- Cs2Li2ThO4 (space group C2/m), on the lattice of Rb2Li2ThO4: DFT-PBEsol lowest zone-centre optic mode frequency (negative when imaginary) 44.08 cm⁻¹, ⟨ε$_{∞}$⟩ 3.763, long-wavelength refractive index n$_{∞}$ averaged over polarisation directions 1.940